formula, symmetry, system, method, remark, result, measured
TaZnGaSi, "I-4m2, tetragonal", -, HISS, -, C13 66.95 GPa; C33 285.4 GPa; C44 91.76 GPa; Poisson's ratio (Hill) 0.239; longitudinal wave velocity of the polycrystalline aggregate 5.463 km/s; aggregate shear-wave velocity VS 3.199 km/s, -
Cu2MnSnSe2S2, "C2, monoclinic", -, r2SCAN meta-GGA, -, shortest Cu–S bond length 2.28 Å; shortest Mn–S bond length 2.42 Å; shortest Cu–Se bond length 2.44 Å; shortest Sn–S bond length 2.46 Å, -
CdZnAs2P2, C2221, "temperature: 600, bands: hse06, carriers: electrons, doping: 19", strained cells' stresses (r²SCAN), -, longitudinal elastic modulus (AMSET input) 94 GPa, -
NaAlSi3O8, "P-1, triclinic", -, r2SCAN meta-GGA, -, Pugh's ratio B/G 1.68; longitudinal elastic wave velocity (vl) 6.49 km/s; transverse speed of sound 3.74 km/s; Debye velocity 4.15 km/s; θD 529 K; glass limit of κ_lat 1.4 W/m-K, "longitudinal speed of sound 6.46 km/s (albite), transverse speed of sound 3.75 km/s (albite)"
PbSb2O6-type SrSb2O6, -, -, G0W0 from r²SCAN (with r²SCAN's spin-orbit coupling added), -, calculated smallest direct gap from G0W0 with spin-orbit coupling 5.95 eV; calculated G0W0+SOC direct–fundamental gap difference 0.26 eV, -
Ti5MoIn2, "I4/mmm, tetragonal", -, r2SCAN meta-GGA, -, ρλ product along the least favorable axis 37.4 ×10⁻¹⁶ Ω m², -
C11H20AuClN2, C2/c, -, r²SCAN+rVV10, -, hull distance 125 meV/atom; atomisation energy per atom 4.34 eV/atom; ρ 2.09 g/cm3; DFT+SOC formation energy -0.156 eV/atom, -
MnCoCuZn, "F-43m, cubic", -, r2SCAN meta-GGA, -, shortest Co–Zn bond length 2.52 Å; shortest Mn–Co bond length 2.52 Å; shortest Mn–Cu bond length 2.52 Å, -
ScVPd6, P4/mmm, -, r2SCAN meta-GGA, -, K0 171 GPa, -
MnFeSe4, P2/m, -, r²SCAN+rVV10, -, cell volume per atom 20.1 A^3/atom, -
V2O3(SeO4)2, "P2_1/c, monoclinic", -, HSE06 hybrid DFT, -, calculated direct band gap 3.99 eV; bandgap calculated with spin–orbit coupling (SOC) 3.99 eV, -
Mg2Rh, I4/mmm, -, r2SCAN meta-GGA, -, real part of the dielectric constant at a wavelength of 633 nm -6.5; Im(ε) at 633 nm 16, -
FeGa2S4, "P-3m1, trigonal", -, r²SCAN+rVV10, -, elastic constant C11 115 GPa; elastic constant C12 32.9 GPa; elastic constant C13 16.2 GPa; elastic constant C33 54.8 GPa; elastic constant C44 12.7 GPa; elastic constant C14 -0.8 GPa, -
V2Rh5Ir, "Amm2, orthorhombic", -, r2SCAN meta-GGA, -, elastic constant C44 164 GPa; elastic constant C55 123 GPa; elastic constant C66 116 GPa, -
Zn2AlO2N, "Cmc2_1, orthorhombic", Zn-site Tm, HSE06 hybrid DFT, 4f levels left out, E(0/+1) - E_VBM 3.26 eV; E_CBM - E(0/+1) 0.05 eV, -
Be2Ge2AsP3, C2, -, r²SCAN+rVV10, -, modulus of rigidity 68 GPa; Young's modulus 162 GPa, -